Computed values

crystal & space group & system & theory & remark & result \\
\hline
Ag2AlBa2 & C2/c & - & DFT (r2SCAN) & - & electric field gradient (EFG) V_zz at barium nuclei 6.09 ×10²¹ V/m²; asymmetry parameter of the electric field gradient at Ba 1; magnitude of the Ba quadrupole coupling constant 34.8 MHz; highest ν_NQR(Ba) 20.1 MHz; electric field gradient (EFG) V_zz at silver nuclei 13.5 ×10²¹ V/m²; asymmetry parameter of the electric field gradient at Ag 0.41 \\
Al5BaCuPd & Imm2 & - & DFT (r2SCAN) & - & average interband dielectric loss factor ε″ over the 800–2500 nm band 28 \\
CuLaTe2 & P2_1/c & - & r2SCAN+rVV10 & - & average phonon frequency of the La atoms 101 1/cm; average phonon frequency of the Cu atoms 104 1/cm; average phonon frequency of the Te atoms 106 1/cm \\
IrNiSi4 & R-3m & Ge on the Si site (Ge_Si) (4-fold site), 1 out of 16 & hybrid DFT (HSE06) & - & density of states within about 0.4 eV of the Fermi energy 0.190 states/eV per atom \\
PdPtSb & P4/nmm & - & DFT (r2SCAN) & - & colour parameter L* 77; CIELAB a* 2; yellowness (b*) 9; metric chroma C*_ab 10 \\
GaGePt2Y & P4/nmm & - & DFT (r2SCAN) & - & average QTAIM atomic volume of Y 15.7 Å^3; average QTAIM atomic volume of Pt 23.6 Å^3; average QTAIM atomic volume of Ga 13.8 Å^3; average QTAIM atomic volume of Ge 15.1 Å^3 \\
CdHgMg2S4 & I-42m & Cd monovacancy (V_Cd) & r2SCAN with HSE06 band edges & further charges may be stable & transition level ε(4+/3+) measured from the VBM 0.02 eV; transition level ε(4+/3+) measured down from the CBM 2.57 eV; transition level ε(3+/2+) measured from the VBM 0.28 eV; transition level ε(3+/2+) measured down from the CBM 2.31 eV; transition level ε(2+/0) measured from the VBM 0.74 eV; transition level ε(2+/0) measured down from the CBM 1.85 eV \\
AgAl2Hf2Ni3 & P3m1 & - & DFT (r2SCAN) & - & electric field gradient (EFG) V_zz at silver nuclei -6.45 ×10²¹ V/m²; asymmetry parameter of the electric field gradient at Ag 0.00 \\